DFT results

With hybrid DFT (HSE06), we obtain for KScP2S6 (Fdd2) a calculated minimum direct band gap of 3.81 eV and a calculated band-gap energy (incl. SOC) of 3.78 eV.
With hybrid DFT (HSE06), we obtain for MgInGaO4 (No. 160) a calculated minimum direct band gap of 3.91 eV.
With hybrid DFT (HSE06), we obtain for Mn6TiO12 (P-1) a calculated minimum direct band gap of 2.00 eV.
With hybrid DFT (HSE06), we obtain for C13H14N4O3S (No. 2) a calculated minimum direct band gap of 4.16 eV and a calculated band-gap energy (incl. SOC) of 4.14 eV.
With hybrid DFT (HSE06), we obtain for Hf(SeO3)2 (hafnium selenite) (No. 14) a calculated minimum direct band gap of 5.69 eV, a calculated band-gap energy (incl. SOC) of 5.67 eV and a calculated min. direct gap (incl. SOC) of 5.67 eV.
With hybrid DFT (HSE06), we obtain for MgNbIrZn (F-43m) a calculated minimum direct band gap of 1.00 eV, a calculated band-gap energy (incl. SOC) of 0.39 eV and a calculated min. direct gap (incl. SOC) of 0.96 eV.
With hybrid DFT (HSE06), we obtain for Ra2NiF6 (I4/mmm) a calculated minimum direct band gap of 6.19 eV and a calculated band-gap energy (incl. SOC) of 6.09 eV.
With hybrid DFT (HSE06), we obtain for Be8Se9 (No. 15) a calculated minimum direct band gap of 3.08 eV.